{"formula": "Si3As4", "sg": "P-43m", "xc": "PET-OMAD-S (machine-learned potential)", "cell volume [Å³]": 147.9, "number of atoms in the cell": 7}